Calculated properties

Compound & Symmetry & Functional & Result \\
\hline
tetragonal NbPt$_{14}$Zn & P4/mmm & r2SCAN & average atomic basin volume of niobium from Bader analysis 11.2 Å³; average atomic basin volume of platinum from Bader analysis 16.0 Å³; average atomic basin volume of zinc from Bader analysis 9.7 Å³ \\
tetragonal ScMgIn$_2$ & P4/mmm & r2SCAN & average atomic basin volume of scandium from Bader analysis 13.5 Å³; average atomic basin volume of magnesium from Bader analysis 7.6 Å³; average atomic basin volume of indium from Bader analysis 33.0 Å³ \\
monoclinic RbCaPSe$_4$ & P2$_1$/m & r2SCAN+rVV10 & average atomic basin volume of rubidium from Bader analysis 28.7 Å³; average atomic basin volume of calcium from Bader analysis 14.4 Å³; average atomic basin volume of phosphorus from Bader analysis 14.3 Å³; average atomic basin volume of selenium from Bader analysis 36.2 Å³ \\
triclinic C$_{10}$H$_{16}$N$_6$S & P$\bar{1}$ & r2SCAN+rVV10 & average atomic basin volume of carbon from Bader analysis 8.3 Å³; average atomic basin volume of hydrogen from Bader analysis 6.1 Å³; average atomic basin volume of nitrogen from Bader analysis 12.7 Å³; average atomic basin volume of sulfur from Bader analysis 29.3 Å³ \\
monoclinic C$_{14}$H$_8$MnN$_8$ & C2/c & r2SCAN+rVV10 & average atomic basin volume of manganese from Bader analysis 10.1 Å³; average atomic basin volume of carbon from Bader analysis 9.8 Å³; average atomic basin volume of nitrogen from Bader analysis 18.3 Å³; average atomic basin volume of hydrogen from Bader analysis 6.5 Å³ \\
monoclinic TaSbO$_5$ & P2$_1$/m & r2SCAN & average atomic basin volume of tantalum from Bader analysis 9.0 Å³; average atomic basin volume of antimony from Bader analysis 12.8 Å³; average atomic basin volume of oxygen from Bader analysis 17.7 Å³ \\
Sr5Al2As6 & Pbam & r2SCAN+rVV10 & average atomic basin volume of strontium from Bader analysis 19.5 Å³; average atomic basin volume of aluminum from Bader analysis 9.3 Å³; average atomic basin volume of arsenic from Bader analysis 39.0 Å³ \\
orthorhombic KNa$_3$In$_9$ & Cmce & r2SCAN & average atomic basin volume of potassium from Bader analysis 23.4 Å³; average atomic basin volume of sodium from Bader analysis 10.8 Å³; average atomic basin volume of indium from Bader analysis 34.2 Å³ \\
monoclinic C$_7$H$_5$ClN$_2$O$_3$ & P2$_1$/c & r2SCAN+rVV10 & average atomic basin volume of carbon from Bader analysis 9.1 Å³; average atomic basin volume of hydrogen from Bader analysis 4.5 Å³; average atomic basin volume of oxygen from Bader analysis 16.2 Å³; average atomic basin volume of nitrogen from Bader analysis 11.9 Å³; average atomic basin volume of chlorine from Bader analysis 29.0 Å³ \\
monoclinic La$_6$GeAs$_2$S$_3$ & C2/m & r2SCAN+rVV10 & average atomic basin volume of lanthanum from Bader analysis 23.0 Å³; average atomic basin volume of germanium from Bader analysis 35.0 Å³; average atomic basin volume of arsenic from Bader analysis 34.3 Å³; average atomic basin volume of sulfur from Bader analysis 30.0 Å³ \\
monoclinic Ba$_3$Mn$_2$TaO$_9$ & C2/m & r2SCAN+U & average atomic basin volume of barium from Bader analysis 20.3 Å³; average atomic basin volume of manganese from Bader analysis 7.5 Å³; average atomic basin volume of tantalum from Bader analysis 8.9 Å³; average atomic basin volume of oxygen from Bader analysis 12.1 Å³ \\
triclinic NiPd$_7$Cu$_4$ & P$\bar{1}$ & r2SCAN & average atomic basin volume of nickel from Bader analysis 11.1 Å³; average atomic basin volume of palladium from Bader analysis 15.3 Å³; average atomic basin volume of copper from Bader analysis 11.3 Å³ \\
orthorhombic FrGeH$_3$ & Pmn2$_1$ & r2SCAN+rVV10 & average atomic basin volume of francium from Bader analysis 42.4 Å³; average atomic basin volume of germanium from Bader analysis 25.1 Å³; average atomic basin volume of hydrogen from Bader analysis 10.7 Å³ \\
monoclinic Ba$_3$ScU$_2$O$_9$ & Cm & r2SCAN+U & average atomic basin volume of barium from Bader analysis 24.0 Å³; average atomic basin volume of scandium from Bader analysis 8.4 Å³; average atomic basin volume of uranium from Bader analysis 15.5 Å³; average atomic basin volume of oxygen from Bader analysis 14.6 Å³ \\
orthorhombic La$_2$NiSe & Cmcm & r2SCAN+rVV10 & average atomic basin volume of lanthanum from Bader analysis 24.2 Å³; average atomic basin volume of nickel from Bader analysis 23.7 Å³; average atomic basin volume of selenium from Bader analysis 31.2 Å³ \\
Na2ReF6 & P42/mnm & r2SCAN & average atomic basin volume of sodium from Bader analysis 8.2 Å³; average atomic basin volume of rhenium from Bader analysis 11.8 Å³; average atomic basin volume of fluorine from Bader analysis 16.4 Å³ \\